r2SCAN meta-GGA run on Ni2RuS4 (space group Imma) finished: nearest-neighbour Ni–S distance = 2.16 Å, nearest-neighbour Ru–S distance = 2.35 Å